First-principles data

* MgTeO3 in R-3: vdW-DF3-opt2 exfoliation energy 16.1 meV/Å²
* ThIrGa in P-62m, hexagonal: r2SCAN resistivity at 300 K of a square wire 8 nm wide in r2SCAN 53.0 μΩ cm
* TiSi2 (titanium disilicide) in I4/mmm, tetragonal: r2SCAN density 3.56 g/cm³, cohesive energy 5.04 eV/atom, states at Fermi level 0.34 per eV per atom [lab value: TiSi2 (orthorhombic, Fddd): density = 4150 kg/m³]
* V2AlC MAX phase in P63/mmc: r2SCAN resistivity at 300 K 19.3 μΩ cm [lab value: resistivity = 25 μΩ cm (211 MAX phase, 300 K)]
* sulvanite-type copper niobium sulfide: r2SCAN magnetic moment 0.00 μB/atom
* β-hafnium nitride iodide: r2SCAN+rVV10 density 8.57 g/cm³, energy above competing phases 41 meV/atom, cohesive energy 5.95 eV/atom
* ZnS (zinc sulfide) in Cm, monoclinic, neutral sulfur on the zinc site (SZn) (site 5 of 5), supercell of 30 atoms: r2SCAN mean outward shift of the defect site's first shell of neighbours 0.132 Å, largest shift of a host atom 0.235 Å
* Li4Br3Cl in I-42m, tetragonal: r2SCANh volume 23.8 Å³/atom
* Ba2PdO2I2 in I4/mmm, tetragonal: PBE formation energy -1.66 eV/atom
* KNa2CuO2 in I4mm, at 8 GPa: r2SCAN (remark: doubtful) electron effective mass 1.05 m_e
* CuSe (copper(II) selenide) in Pmmn, orthorhombic: r2SCAN+rVV10, for the best-conducting or the mean polarisation energy of the lowest plasmon for the best-conducting or the mean polarisation 2.73 eV
* K2CdSiS4 in I-4, tetragonal: r2SCAN volume 26.3 Å³/atom
* Mn2I3F in C2, monoclinic: r2SCAN+U+rVV10 formation energy -1.26 eV/atom
* Pt5Ni3 in Cmm2, orthorhombic, (100) in-plane biaxial strain of +2%, no out-of-plane cell relaxation: PBE magnetic moment 0.52 μB/atom
* Ag2CuTi in P3m1, trigonal: rev-vdW-DF2 density of states within about 0.2 eV of the Fermi level 0.582 states/eV per atom, mean Fermi velocity 4.373 10⁵ m/s
* CaCdS2 in R-3m, rhombohedral: HSE06 volume 21.7 Å³/atom